Computed values

compound & space group & method & volume per atom [Å^3/atom] \\
\hline
Rb2CdHgSb2 & P-6m2 & SCAN & 36.7 \\